Simulation summary

TlTmTe$_2$ (R-3m) / r2SCAN+rVV10 / vib. entropy (50 K): 47.6 J/(mol K) / vib. entropy (100 K): 101.2 J/(mol K) / vib. entropy (200 K): 165.6 J/(mol K) / vib. entropy (298 K): 204.4 J/(mol K) / vib. entropy (600 K): 273.6 J/(mol K) / vib. entropy (1000 K): 324.4 J/(mol K)
LiCu2SbS4 (I-42m) / r²SCAN / vib. entropy (50 K): 30.4 J/(mol K) / vib. entropy (100 K): 84.0 J/(mol K) / vib. entropy (200 K): 177.6 J/(mol K) / vib. entropy (298 K): 246.4 J/(mol K) / vib. entropy (600 K): 378.4 J/(mol K) / vib. entropy (1000 K): 478.4 J/(mol K)